Calculated properties

Formula; Space group; Method; Density of states effective mass for electrons [m₀]; Conduction band effective density of states N_c at 300 K [cm⁻³]; Energy separation to the next conduction band of the same spin [eV]; Valence-band hole effective mass [m₀]; Hole DOS effective mass [m₀]; Effective valence band density of states (300 K) [cm⁻³]
Rb3FeO3; C2/m; r²SCAN+U; 0.62; 1.2e+19; 0.56; 13; 9.5; 7.4e+20